Computed values

1. SeTe3Zr4 (space group No. 107): DFT-PBEsol atomic volume 23 Å^3/atom
2. AuPtTi2 (space group No. 123): MS-PBEl atomic volume 16 Å^3/atom
3. AsBaPt2 (space group No. 122), under uniaxial strain of -3% in the [110] direction: DFT-r2SCAN atomic volume 27 Å^3/atom
4. Ba2CoO6Re (space group No. 225): r²SCAN+U atomic volume 13 Å^3/atom